First-principles data

CuO6Rb2Sc3 in C2/m, monoclinic was studied in PBEsol (remark: doubtful: it relaxed to a cell whose proportions differ from the given one's by over 8%), where its conventional cell volume (24 atoms) equals 336.1 Å³ and its volume per atom equals 14.00 Å³.